Calculated properties

With r²SCAN+rVV10, we obtain for Pd2Al (Pnma) a cell volume V (12 atoms) of 170.3 Å³. Calculations on rhombohedral KMg4Sb3 (R-3m) with WC yield a cell volume V (hexagonal axes, Z = 3) of 725.7 Å³. Calculations on TaHfW2N4 (Cm) with PET-MAD-S 1.6 (machine-learned potential) yield a cell volume V of 340.6 Å³, a number of formula units Z of 4 and a volume per atom of 10.64 Å³. Calculations on orthorhombic HfV2C2 (Immm) with DFT-HSE06 yield a cell volume V of 118.6 Å³ and a number of formula units Z of 2. Calculations on In4NSb3 (Pmm2) with DFT-PBEsol yield a cell volume V (Z = 1) of 228.5 Å³ and a volume per atom of 28.57 Å³. With optB88-vdW, we obtain for rhombohedral SnGeSb2Te5 (R3m) a cell volume V (hexagonal axes, 27 atoms) of 917.9 Å³. Calculations on rhombohedral ordered Nb0.8Ta0.2N (R-3m) with DFT (LDA) yield a cell volume V (hexagonal axes, 30 atoms) of 310.5 Å³ and a volume per atom of 10.35 Å³. Calculations on ZrOS (P-4m2) with PET-OMAD-S+D3(BJ) (machine-learned potential) (remark: doubtful: it relaxed to a cell whose proportions differ from the given one's by over 8%) yield a cell volume V of 105.0 Å³ and a number of atoms in the cell of 6. Calculations on tetragonal AlBAs2 (P-4m2) with PET-OMAD-S (machine-learned potential) yield a cell volume V (4 atoms) of 72.18 Å³. Calculations on MgLaLuO4 (I4mm) with DFT-PBEsol yield a cell volume V (14 atoms) of 172.1 Å³. Calculations on monoclinic Hf2Ta3WSn2 (Pm) with DFT-PBEsol yield a cell volume V of 154.4 Å³ and a number of formula units Z of 1. With r²SCAN+rVV10, we obtain for hexagonal BeF2 (P-62c) a cell volume V (18 atoms) of 197.8 Å³. Calculations on HfAg2In (F-43m) with DFT-PBEsol yield a cell volume V (Z = 4) of 299.5 Å³ and a volume per atom of 18.72 Å³. With optB88-vdW, we obtain for orthorhombic FeOCl (Pmmn) a cell volume V of 97.08 Å³, a number of atoms in the cell of 6 and a volume per atom of 16.18 Å³. With DFT-r2SCAN, we obtain for triclinic Zn16Hf15MoO48 (P1) a cell volume V of 936.0 Å³ and a number of formula units Z of 1. With PET-OMat-S (machine-learned potential), we obtain for tetragonal RbNaLi2Te2 (P4mm) a cell volume V of 186.7 Å³ and a number of formula units Z of 1. With MACE-MPA-0 (machine-learned potential), we obtain for orthorhombic SnS2 (Pbcn) a cell volume V (12 atoms) of 274.6 Å³ and a volume per atom of 22.89 Å³. Calculations on monoclinic ZrWSn2S8 (C2/m) with DFT-r2SCAN yield a cell volume V of 564.4 Å³, a number of formula units Z of 2 and a volume per atom of 23.52 Å³. With DFT-r2SCAN, we obtain for rhombohedral Y2(SO4)3 (R-3c) a cell volume V (hexagonal axes) of 1745 Å³ and a number of atoms in the cell of 102. With SCAN, we obtain for tetragonal ordered In0.25Ga0.5Al0.25Sb (I-4) a cell volume V (16 atoms) of 479.0 Å³ and a volume per atom of 29.94 Å³. Calculations on monoclinic Nb2TiVS8 (C2/m) with DFT-PBEsol yield a cell volume V (Z = 2) of 430.1 Å³. Calculations on tetragonal Cu4OI2 (I-42m) with r²SCAN+rVV10 yield a cell volume V (Z = 2) of 307.0 Å³ and a volume per atom of 21.93 Å³. With LAK, we obtain for Ti3AlB (Pm-3m) a cell volume V of 78.77 Å³ and a number of atoms in the cell of 5. With DFT-r2SCAN, we obtain for MgHgAs4 (F222) a cell volume V (24 atoms) of 601.7 Å³.